DFT results

At the r²SCAN level, orthorhombic niobium chloride Nb3Cl7 (Cmce, No. 64) shows a cell volume V (Z = 8) of 1900 Å³.
According to PBE+U, trigonal manganese copper oxide Mn2Cu5O6 (P-31m, No. 162) has a cell volume V of 144.7 Å³ and a number of atoms in the cell of 13.